With r²SCAN, we obtain for intermetallic Cs2ZnSn (I4_1/amd, no. 141) a formation energy of -0.24 eV/atom.
Calculations on the lanthanum tin silicide La4Sn2Si (C2/m, no. 12) with r²SCAN yield a formation energy of -0.81 eV/atom.
Calculations on Na2HI (P4/mmm) with LDA yield a formation energy of -0.79 eV/atom.
With r2SCAN+U, we obtain for CsK2CrF6 (P21/c) a formation energy of -3.09 eV/atom.
Calculations on Y2TiMoCSi2 (Cm, no. 8) with GGA-PBEsol yield a formation energy of -0.68 eV/atom.
With r2SCAN+rVV10, we obtain for C2H8NNaO6P2 (P-1) a formation energy of -1.19 eV/atom.
With r²SCAN, we obtain for intermetallic ErZnAl (P6_3/mmc, no. 194) a formation energy of -0.50 eV/atom.
With PET-OMAD-S (machine-learned potential), we obtain for ordered Mg0.5Cd0.5S (I4_1/amd, no. 141) a formation energy of -1.00 eV/atom.
Calculations on NaAlSeS (C2) with LDA (remark: doubtful: it relaxed to a cell whose proportions differ from the given one's by over 8%) yield a formation energy of -1.15 eV/atom.
With r²SCAN, we obtain for TaNb2Se4 (C2/m) a formation energy of -0.89 eV/atom.
Calculations on ordered Sc0.25Al0.75N (P3m1, no. 156) with HSE06 yield a formation energy of -1.52 eV/atom.
With r²SCAN, we obtain for intermetallic Mg3TiPd4 (P4/mmm, no. 123) a formation energy of -0.67 eV/atom.
Calculations on Mg2Ni3Zn (P63/mmc) with r²SCAN yield a formation energy of -0.21 eV/atom.
With mBEEF, we obtain for Sn3Ge7Si6 (R3m) (remark: doubtful: it includes the strain energy of another functional's geometry) a formation energy of 0.10 eV/atom.
Calculations on the sodium rhenium bromide Na3ReBr8 (C222, no. 21) with r2SCAN+rVV10 yield a formation energy of -1.00 eV/atom.
Calculations on the barium tin telluride BaSn2Te3 (P-3m1, no. 164) (ordered P3m1 structure with 33% unlike-atom pairs) with vdW-DF3-opt1 (remark: doubtful: it includes the strain energy of another functional's geometry) yield a formation energy of -0.77 eV/atom.